At the PBEsol level, the Mg-Hf-Ir-Ga compound MgHfIrGa (#216) shows a unit-cell volume (16 atoms) of 263.6 Å³.

At the PBEsol level, Sr2CuN2O8 (#12) (remark: doubtful) shows a unit-cell volume of 331.0 Å³ and a number of atoms in the cell of 26.

According to PBE, Ti3Co3GeSi2 (#189) has a volume of the unit cell of 119.7 Å³ and a number of formula units Z of 1.

At the rev-vdW-DF2 level, HfS2 (hafnium disulphide) (#166) shows a cell volume V (hexagonal axes) of 204.1 Å³ and a number of atoms in the cell of 9.

According to r2SCAN+rVV10, RbNiAsF6 (#143) has a volume of the unit cell (Z = 1) of 147.4 Å³ and a volume per atom of 16.38 Å³.

According to PBEsol, BaAg2Te2 (I4/mmm) has a conventional cell volume of 278.0 Å³ and a number of formula units Z of 2.

According to r2SCAN+rVV10, RbTl2SbF6 (#225) has a cell volume V of 853.6 Å³ and a number of atoms in the cell of 40.

At the PBE level, CaWO4 (calcium tungsten oxide) (#141) shows a unit cell volume of 374.8 Å³ and a number of formula units Z of 4.

According to PBEsol, the Sc-Ni-Cu-Zn compound ScNiCuZn (#216) has a volume of the conventional unit cell (16 atoms) of 218.5 Å³ and a volume per atom of 13.66 Å³.

According to r²SCAN, magnesium tin selenide (MgSnSe2) (#166) has a unit-cell volume (hexagonal axes, 12 atoms) of 289.8 Å³ and a volume per atom of 24.15 Å³.

According to PBEsol, palladium platinum germanide (PdPt5Ge3) (#38) has a conventional cell volume of 271.8 Å³, a number of formula units Z of 2 and a volume per atom of 15.10 Å³.

At the r²SCAN level, the Y-In compound YIn2 (#141) shows a volume of the unit cell (24 atoms) of 609.8 Å³.

At the r²SCAN level, indium aluminum oxide (In3AlO6) (#146) shows a volume of the unit cell (hexagonal axes) of 345.6 Å³ and a number of formula units Z of 3.

At the r²SCAN level, the Mg-Pt-Cu-Tl compound MgPtCuTl (#216) shows a unit cell volume (Z = 4) of 270.1 Å³.

According to PBEsol, ordered In0.25Ga0.75P0.75As0.25 (#156) has a unit cell volume (8 atoms) of 176.1 Å³.

According to MACE-MPA-0 (machine-learned potential), Li2Nb2Se3S (#156) has a cell volume of 142.8 Å³, a number of formula units Z of 1 and a volume per atom of 17.85 Å³.

At the r2SCAN+D3(BJ) level, AuO2F (#20) shows a conventional cell volume (16 atoms) of 218.3 Å³.

At the AM05 level, Li2PbO3 (C2/c) shows a conventional cell volume (Z = 4) of 259.2 Å³.

At the r²SCAN level, zirconium ruthenium phosphide (ZrRu6P4) (#187) shows a volume of the conventional unit cell (11 atoms) of 150.3 Å³ and a volume per atom of 13.66 Å³.

At the PBEsol level, the Ta-W-Ru-Co compound TaWRu3Co3 (#99) shows a unit cell volume of 102.4 Å³ and a number of formula units Z of 1.

According to optB88-vdW, niobium antimonide (NbSb) (#198) has a unit-cell volume of 166.3 Å³ and a number of atoms in the cell of 8.

According to r2SCAN+D3(BJ), beta-gallium(II) selenide has a cell volume V of 196.1 Å³ and a number of formula units Z of 4.

At the r2SCAN+rVV10 level, silver iron indium telluride (AgFe2InTe4) (#121) shows a cell volume V (16 atoms) of 485.8 Å³ and a volume per atom of 30.36 Å³.

According to PET-OMAD-S (machine-learned potential), ordered Hf0.25Ti0.75O2 (#115) has a cell volume (12 atoms) of 143.1 Å³.

According to r2SCAN+rVV10, TlHo3(AsO4)4 (Pmmn) has a volume of the conventional unit cell (Z = 2) of 614.4 Å³ and a volume per atom of 12.80 Å³.

According to r²SCAN, the Fe-Co compound FeCo4 (#194) has a cell volume V of 110.4 Å³ and a number of atoms in the cell of 10.

At the PBE level, Ni3Al (Fm-3m) shows a cell volume of 182.5 Å³, a number of formula units Z of 4 and a volume per atom of 11.41 Å³.

According to PET-MAD-S 1.6 (machine-learned potential), LiAlPtSn (F-43m) has a volume of the unit cell (16 atoms) of 257.2 Å³.

At the PET-OMAD-S (machine-learned potential) level, ordered Ga1.5Al0.5BP3 (#8) shows a conventional cell volume (24 atoms) of 406.3 Å³.

At the r2SCAN+rVV10 level, AlSiS (#166) shows a unit cell volume (hexagonal axes) of 385.8 Å³ and a number of formula units Z of 6.

According to PBEsol, the Li-Ga compound LiGa3 (#221) has a unit cell volume (4 atoms) of 63.69 Å³ and a volume per atom of 15.92 Å³.

According to PBEsol, the Cr-Ru-Zn-Ga compound CrRu2ZnGa (#59) has a cell volume of 262.6 Å³, a number of formula units Z of 4 and a volume per atom of 13.13 Å³.